First-principles data

| crystal | functional | result |
|---|---|---|
| Fm-3m NiSi2(110) on R3c BiAlO3(11-20) | r2SCAN+rVV10 | closest atomic contact across the interface 1.68 Å |
| Pm-3m ScRh3(111)/P-3m1 HfS2(0001) junction | r2SCAN+rVV10 | closest atomic contact across the interface 2.29 Å; dipole potential step across the interface -0.91 eV |
| I4_1md TaP(001)/Fd-3m TiW(100) [bcc (100)] junction | r2SCAN+rVV10 | closest atomic contact across the interface 2.72 Å |
| Fm-3m NdS(100) on I-42d AgGaS2(101) | r2SCAN+rVV10 | closest atomic contact across the interface 2.85 Å; dipole potential step across the interface -2.70 eV |